{"compound": "In2Ga6N7Sb", "space_group": "Pm", "system": "O substituting for N (site 5 of 7), 1 in 14", "method": "AM05", "electronic density of states near the Fermi level (within about 0.4 eV) [states/eV per atom]": 0.097}
{"compound": "TiV5Al2C4", "space_group": "P3m1", "method": "mBEEF", "electronic density of states near the Fermi level (within about 0.4 eV) [states/eV per atom]": 0.432}
{"compound": "Mo2Re2S7Se", "space_group": "P3m1", "system": "at 1 GPa", "method": "vdW-DF3-opt1", "electronic density of states near the Fermi level (within about 0.4 eV) [states/eV per atom]": 0.519}
{"compound": "TaW3Se8", "space_group": "P-6m2", "system": "(0001) biaxial strain, ε = -1.6%", "method": "rev-vdW-DF2", "electronic density of states near the Fermi level (within about 0.4 eV) [states/eV per atom]": 0.255, "strain energy per atom [meV per atom]": 7.517, "mean biaxial stress (tension positive) [GPa]": -3.608}